First-principles data

[r2SCAN+rVV10] P-1 In4Sn3O12(001) covered by Pm-3m NiAl(110): shortest interatomic distance across the interface = 1.81 Å, interfacial dipole energy = -0.02 eV
[r2SCAN+rVV10] F-43m InSb(110) covered by Fm-3m Ir(110): shortest interatomic distance across the interface = 2.65 Å, interfacial dipole energy = 0.91 eV